Simulation summary

polar orthorhombic hafnium oxide (#29), La–Al defect pair (LaHf–AlHf); PBE0 (remark: the host may rearrange around Al_Hf–La_Hf(+1); the host may rearrange around La_Hf(+1)); binding energy (positive if they attract) (Al_Hf(0) + La_Hf(+1) → Al_Hf–La_Hf(+1)): 1.44 eV